Computed values

According to HSE06, TaMo3 [Immm] (+3% shear strain between [010] and [001]) has a softest optical mode frequency at q = 0 (negative if unstable) of 168.6 cm⁻¹.

At the PBEsol level, Ba2VO4 [I4/mmm] (+2% biaxial strain in the (100) plane) shows a softest optical mode frequency at q = 0 (negative if unstable) of 95.40 cm⁻¹.